DFT results

HSE gives sodium metastannate [C2/c, #15] a volume of 12.1 Å3/atom.
r²SCAN gives SnGeO4 [Cmmm, #65] a single-axis rms displacement u_rms (Sn, 0 K) of 0.029 Å, a single-axis rms displacement u_rms (Ge, 0 K) of 0.033 Å and a single-axis rms displacement u_rms (O, 0 K) of 0.052 Å.
r²SCAN predicts that CaAg(SeO3)2 [C2/c, #15] has an electric field gradient V_zz at Se of -34.8 ×10²¹ V/m² and an asymmetry parameter η of the Se EFG tensor of 0.15.
r2SCAN+D4 predicts that AgAsS [Pca21, #29] has a K_0 of 69 GPa.
r²SCAN predicts that BeCd3Te4 [P3m1, #156] has a lowest zone-centre optic mode frequency (negative when imaginary) of 23.74 cm⁻¹, a one-third of the trace of the high-frequency dielectric tensor of 7.177 and an isotropically averaged refractive index n(λ → ∞) of 2.679.
r2SCAN+U+rVV10 gives Rb3SrCr2Cl9 [P-3m1, #164] a Cr atomic magnetic moment μ(Cr) of 3.54 μ_B.
r²SCAN gives InGeSb [R-3m, #166] (remark: metallic, and in good metals electrons carry most of the heat; the lattice part leaves out scattering by electrons, so may be too high) a lowest zone-centre optic mode frequency (negative when imaginary) of 32.60 cm⁻¹, a κ_lat ⊥ c at 300 K of 8.622 W/m-K and a Tr(κ_L)/3 at 300 K with zero isotopic mass variance of 8.502 W/m-K.
HSE06, of the electrons alone, at long wavelengths gives wolframite-type gallium orthotantalate an index of refraction (n) of 2.086 and a Δn of 0.097.
r²SCAN predicts that Ca2Ag3TaO6 [C2/m, #12] has a Froehlich coupling parameter of the electron polaron of 1.27, a polaron binding energy for electrons of 84 meV, a polaron-renormalized electron effective mass of 0.69 mₑ and a mean LO phonon frequency ω_LO of 66 meV.
HSE gives interstitial B (B_i) diffusion in zinc-blende indium(III) phosphide (singly positive) an activation energy for 3D migration of 0.92 eV.
GGA-PBEsol predicts that CaZn2Ga [R-3m, #166] (remark: doubtful) has an average Fermi velocity of 6.881 10⁵ m/s.
r²SCAN gives magnesium carbonate [P321, #150] (at a temperature of 300 K) a median heat-carrier MFP of 19 nm, a median group velocity of heat-carrying phonons of 4.2 km/s and a median relaxation time τ of the heat carriers of 4.4 ps.
r²SCAN gives Ba3InTa4O12 [Im-3m, #229] a volume of 13.6 Å3/atom.
HSE gives thallium calcium bromide [Pnma, #62] a calculated bandgap of 4.83 eV.
DD-RSH-CAM gives a Ga self-interstitial (Ga_i) in strontium gallate [P21, #4] a charge-state transition level (+3/+1) referenced to the VBM of 4.39 eV and a charge-state transition level (+3/+1) under the CBM of 2.40 eV.
r2SCAN+rVV10 gives CsYbS2 [R-3m, #166] an interband contribution to ε_2 at 0.5 eV of 0.74, an interband contribution to ε_2 at 0.75 eV of 6.0, an interband contribution to ε_2 at 1 eV of 2.6, an interband contribution to ε_2 at 1.25 eV of 1.2, an interband contribution to ε_2 at 1.5 eV of 0.90 and an interband contribution to ε_2 at 2 eV of 0.91.